DFT results

| formula | case | theory | remark | effective correlation energy U (charge 0) [eV] |
|---|---|---|---|---|
| amorphous Hf18.18Si18.18N18.18O45.45 (at.%) | O-site Br, mean across sites | DFT-HSE06 | this method failed its lab check in oxides; a learned potential made the glass; only 1 of 6 sites gave a value | 0.43 |